Simulation summary

At the r2SCAN level, Al4Cu3PtY2 (P-4m2) shows a states at the Fermi level of 0.44 per eV per atom.

At the r2SCAN+rVV10 level, AgLa5Te4 (Immm) shows a states at the Fermi level of 0.64 per eV per atom.

At the r2SCAN level, PtPd2Nb (I4/mmm) shows a states at the Fermi level of 0.49 per eV per atom.

According to r2SCAN, CuNiHf4Sb2 (Pm) has a states at the Fermi level of 0.63 per eV per atom.